Simulation summary

Q: What does HSE give for Y2CuAu intermetallic in Fm-3m, cubic?
A: The softest optical mode frequency at q = 0 (negative if unstable) is 53.54 1/cm.

Q: What does HSE give for Na2LaHgF8 in P-1?
A: The max abs(m) in Hg atomic spheres is 0.35 μB and the max abs(m) in F atomic spheres is 0.18 μB.